Simulation summary

| compound | space group | case | theory | remark | result |
|---|---|---|---|---|---|
| GaBPSb | P3m1 | at 3 GPa | DFT-PBEsol | - | cell length a 3.702 Å; length of lattice vector c 6.209 Å; ρ 5.256 g/cm^3; mean nearest-neighbour (NN) spacing 2.128 Å; minimum first-shell distance around P 1.967 Å; first-shell P bond distance (max.) 1.967 Å |
| SrZn₂N₂ | P-3m1 | - | DFT-PBEsol | - | elastic stiffness coefficient c33 232.7 GPa; elastic stiffness coefficient c44 85.76 GPa; ν_VRH 0.224; longitudinal wave speed c_L in a polycrystal 6.135 km/s; polycrystalline transverse sound velocity 3.659 km/s; θ_D^el 509.6 K |
| Cs2Mn7Sb4Te2 | Cmm2 | - | r2SCAN+rVV10 | the magnetic order is undecided | magnetization M 0.33 Bohr magnetons per atom |
| AlBN₂ | P3m1 | -0.75% uniaxial strain along [1-100] | DFT-PBE | - | volume per atom 8.3 Å3/atom |
| 1T-HfSe2 | P-3m1 | sheet, 2 layers | PBE+D3(BJ) | - | energy of cleavage 0.46 J m⁻² |
| BaMg₂P₂ | I4/mmm | element: Ba | a learned potential, harmonic, on a structure that the potential relaxed and DFT didn't | - | lowest Γ-point optical phonon frequency from a machine-learned potential (negative if imaginary) 67 cm⁻¹; ML-potential frequency of the top Gamma-point phonon excluding the LO shift 357 cm⁻¹; phonon ω_min over cell-doubling q (ML potential, < 0 if imaginary) 37 cm⁻¹; largest imaginary phonon frequency from a machine-learning potential (given as negative, 0 if none) 0 cm⁻¹; highest phonon frequency from a machine-learned interatomic potential 396 cm⁻¹; mean phonon frequency ⟨ω⟩ (MLIP) 213 cm⁻¹ |
| Ti₂NbGa | I4/mmm | - | DFT-r2SCAN | - | magnetization M 0.00 Bohr magnetons per atom |
| Ba₂IrTaO₆ | Fm-3m | gap: HSE06, wavelength: 589, thickness: 500 | r2SCAN with independent particles and HSE06's gap, where absorption reaches 1 per μm | 0.64 eV above the gap | absorption onset (α = 1 μm⁻¹) 3.90 eV |
| HB3O5 | P21 | - | DFT-r2SCAN | - | computed smallest valence-to-conduction band separation at the same k-point 8.72 eV |
| rosiaite-type PbSb₂O₆ | - | - | DFT (LDA) | - | lowest Γ-point phonon frequency excluding acoustic modes (imaginary reported as negative) 83.70 cm⁻¹ |
| TiSiO₄ | Cmmm | - | DFT-PBEsol | doubtful | one-third of the trace of the high-frequency dielectric tensor 5.740; static refractive index n(0) averaged over directions 2.396 |
| ZnTe containing 10^17 P atoms/cm³, grown at 600 °C and anion richness 0.9 (0 = anion-poor, 1 = anion-rich) | - | - | VASP (PBEsol) | an upper limit | log10 of the compensating charge density in e/cm³ 12 |
| ScRu₂NbTe₂ | P-4m2 | - | DFT-r2SCAN | - | volume per atom 20.0 Å3/atom |
| KBi3O4F2 | Cm | - | DFT-HSE06 | - | computed smallest valence-to-conduction band separation at the same k-point 3.96 eV |
| KNaSe(110) slab | F-43m | 10.3 Å film | DFT-PBEsol | - | E_surf 0.23 J m⁻² |
| LiScCrF₆ | P2/c | - | r2SCAN+rVV10 | - | ρ 3.55 g/cm^3; cohesion energy 5.16 eV per atom |